{"compound": "FeGe2F6", "space_group": "C2/c", "method": "r2SCAN+U+rVV10", "modulus of elasticity in shear [GPa]": 13.4, "Young's modulus of elasticity [GPa]": 33.7, "Poisson ratio (ν)": 0.26, "crystal density [g/cm³]": 4.07, "bulk modulus under hydrostatic loading [GPa]": 16.0, "universal anisotropic index": 4.6}
{"compound": "Ca6Hf13N19", "space_group": "R-3", "method": "r2SCAN", "mean atomic volume [A^3/atom]": 12.3}
{"compound": "a-Si42.86N57.14", "system": "Ag_{i} center, mean over sites", "method": "HSE06", "remark": "this method missed its lab check in oxides; a learned potential made the glass; only 3 of 6 sites gave a value", "vertical CTL (+2 → +1) vs. VBM [eV]": 0.78, "vertical transition level (+2 → +1), depth below the conduction band minimum [eV]": 3.49, "vertical CTL (-1 → 0) vs. VBM [eV]": 1.56, "vertical transition level (-1 → 0), depth below the conduction band minimum [eV]": 2.81}
{"compound": "VW4Ge3", "space_group": "I4/mcm", "system": "+0.75% biaxial strain in the (001) plane", "method": "SevenNet-0 (machine-learned potential)", "E_strained − E_unstrained [meV atom⁻¹]": 1.437, "avg. in-plane stress (+ = tension) [GPa]": 2.090}
{"compound": "CoPd2", "space_group": "I41/amd", "method": "G0W0@PBEsol", "electron lifetime at 2 eV (G0W0 on PBEsol) [fs]": 3.0, "hot-electron inelastic scattering length at 2 eV by G0W0 starting from PBEsol [nm]": 3.3, "hot-electron inelastic scattering length at 5 eV by G0W0 starting from PBEsol [nm]": 1.8, "τh at 2 eV (G₀W₀, PBEsol starting point) [fs]": 2.2, "hole IMFP at 2 eV from PBEsol-based G0W0 [nm]": 0.5, "ratio of majority-spin to minority-spin electron inelastic mean free paths at 2 eV (G0W0 on PBEsol)": 6.2}
{"compound": "PbAcO2Cl", "space_group": "I4mm", "method": "r2SCAN+rVV10", "n(Pb 6s) per atom summed over filled states": 1.7, "normalized first moment of the occupied Pb 6s projected density of states about the VBM [eV]": -5.31, "n(Pb 6p) per atom summed over filled states": 1.1, "normalized first moment of the occupied Pb 6p projected density of states about the VBM [eV]": -2.23, "n(Ac 6d) per atom summed over filled states": 1.2, "normalized first moment of the occupied Ac 6d projected density of states about the VBM [eV]": -2.49}
{"compound": "AgCd2AlS4", "space_group": "I-42m", "method": "GW (G0W0@r2SCAN)", "calculated min. direct gap [eV]": 2.75, "Z factor at the valence band edge": 0.77, "Z factor at the conduction band edge": 0.81, "calculated band gap with SOC [eV]": 2.71, "calculated Eg^dir (with SOC) [eV]": 2.74}
{"compound": "Ni7Cu4Zn", "space_group": "P-1", "method": "r2SCAN", "shortest Ni–Ni distance [Å]": 2.46, "shortest Cu–Cu distance [Å]": 2.48, "closest Ni–Cu contact distance [Å]": 2.48, "closest Ni–Zn contact distance [Å]": 2.48}